{"formula": "tetragonal MoCu2Se4", "sg": "I-42m", "case": "strained +2.4% in shear between [100] and [001]", "xc": "HSE06 hybrid DFT", "theoretical E_g [eV]": 1.55}
{"formula": "I-Cu2WS4", "sg": "I-42m", "xc": "rev-vdW-DF2", "net magnetization [Bohr magnetons per atom]": 0.00}
{"formula": "cubic Co4HfSc", "sg": "F-43m", "xc": "r2SCAN meta-GGA", "mean Bader atomic volume of scandium [Å³]": 10.2, "mean Bader atomic volume of hafnium [Å³]": 14.2, "mean Bader atomic volume of cobalt [Å³]": 14.3}
{"formula": "orthorhombic V3AsN", "sg": "Cmcm", "case": "C_N, on 1 of 6 sublattice sites", "xc": "DFT-LDA", "remark": "doubtful: it includes the strain energy of another functional's geometry", "energy of substitution [eV]": 2.02}
{"formula": "Mg3Ti3In2", "sg": "Pm", "xc": "r2SCAN meta-GGA", "max. atomic-sphere spin moment m_s [μ_B]": 1.21}
{"formula": "tetragonal NiMg3", "sg": "P4_2/mnm", "xc": "r2SCAN meta-GGA", "electronic density of states at the Fermi level N(E_F) [per eV per atom]": 0.56}
{"formula": "orthorhombic Mn2SiSe4", "sg": "Pnma", "xc": "r2SCAN meta-GGA", "nearest-neighbour Si–Se distance [Å]": 2.26, "nearest-neighbour Mn–Se distance [Å]": 2.65}
{"formula": "Tc(10-10) with a NbO(100) overlayer", "xc": "r2SCAN+rVV10", "ideal work of separation (W_sep) [J/m^2]": 4.51, "d_min (film–substrate) [Å]": 2.43, "contact potential difference V_CPD [eV]": -1.44}
{"formula": "tetragonal Rh2CoTi3", "sg": "P4/mmm", "xc": "DFT (PBEsol)", "net magnetization [Bohr magnetons per atom]": 0.09}
{"formula": "monoclinic Bi2SnAgTe4", "sg": "P2/m", "case": "under 2 GPa", "xc": "PET-MAD-S 1.6 (machine-learned potential)", "V/N [Å³/atom]": 30.2}
{"formula": "film of WC(10-10) on VFeSb(100)", "xc": "r2SCAN+rVV10 with HSE06 band edges", "remark": "this method failed a lab check: a barrier's change between two metals on one substrate", "n-type barrier height [eV]": 0.94, "p-type barrier height [eV]": 0.50}
{"formula": "orthorhombic GaY3Te2", "sg": "Immm", "xc": "r2SCAN+rVV10", "ω_p [eV]": 2.18, "v_F,rms [×10⁵ m/s]": 4.53, "bulk resistivity × electron mean free path [×10⁻¹⁶ Ω m²]": 50.3, "minimum plasma frequency [eV]": 1.70, "Drude plasma energy (maximum over directions) [eV]": 2.47, "resistivity scaling figure of merit ρλ for the best axis [×10⁻¹⁶ Ω m²]": 39.7}
{"formula": "CaThB8", "sg": "Cmmm", "xc": "r2SCAN meta-GGA", "Th quadrupolar coupling constant C_Q (absolute value) [MHz]": 1452, "frequency of the uppermost Th NQR line [MHz]": 426}
{"formula": "amorphous Al80Mg20 oxynitride with 9% N", "xc": "r2SCAN+rVV10", "remark": "a learned potential made the glass", "Cahill-Pohl minimum thermal conductivity at 300 K [W m-1 K-1]": 1.4, "Cahill-Pohl lower limit to the thermal conductivity at high T [W m-1 K-1]": 1.9, "longitudinal acoustic (LA) sound velocity v_LA [km/s]": 8.10, "transverse elastic wave velocity [km/s]": 4.39}
{"formula": "tetragonal Ta2SrTl2O7", "sg": "I4/mmm", "xc": "r2SCAN meta-GGA", "convex hull distance ΔE_hull [meV/atom]": 0.0, "atomisation energy per atom [eV/atom]": 6.14, "volumetric mass density [g/cm³]": 8.85, "E_form (SOC) [eV/atom]": -2.625}
{"formula": "monoclinic GaCuTeSe", "sg": "Cc", "case": "temperature: 600, bands: hse06, carriers: holes, doping: 19", "xc": "strained cells' stresses (r2SCAN+rVV10)", "AMSET input longitudinal modulus [GPa]": 105}